{"compound": "parkerite-type Rh3Bi2S2", "method": "r²SCAN", "occupation n_3p per S atom": 4.4, "barycentre of the filled part of the S 3p band referenced to the Fermi energy [eV]": -4.30}
{"compound": "Sc6Sn2Ge", "space_group": "P-62m", "method": "r²SCAN", "occupation n_3d per Sc atom": 1.9, "barycentre of the filled part of the Sc 3d band referenced to the Fermi energy [eV]": -1.57, "occupation n_5s per Sn atom": 1.4, "barycentre of the filled part of the Sn 5s band referenced to the Fermi energy [eV]": -7.81, "occupation n_5p per Sn atom": 3.5, "barycentre of the filled part of the Sn 5p band referenced to the Fermi energy [eV]": -2.41}
{"compound": "copper neptunium selenide CuNpSe2", "space_group": "P21/c", "method": "r²SCAN", "occupation n_3d per Cu atom": 9.8, "Cu 3d-band center vs. VBM (occupied states) [eV]": -2.60, "occupation n_6d per Np atom": 2.0, "occupation n_5f per Np atom": 4.2, "Np 5f-band center vs. VBM (occupied states) [eV]": -0.75, "occupation n_4p per Se atom": 4.6}
{"compound": "beta-Ge3N4", "space_group": "P63/m", "method": "r²SCAN", "occupation n_4s per Ge atom": 0.8, "Ge 4s-band center vs. VBM (occupied states) [eV]": -10.02, "occupation n_4p per Ge atom": 1.2, "Ge 4p-band center vs. VBM (occupied states) [eV]": -4.83, "occupation n_2p per N atom": 4.4, "N 2p-band center vs. VBM (occupied states) [eV]": -3.51}